DFT results

Calculations on IrCu (P4/nmm) with r2SCAN yield a shortest Cu–Cu distance of 2.49 Å and a shortest Ir–Ir distance of 2.64 Å. With r2SCAN, we obtain for ZnGa15 (P-6m2, No. 187) a Zn–Ga nearest-neighbor distance of 2.65 Å and a shortest Ga–Ga distance of 2.73 Å.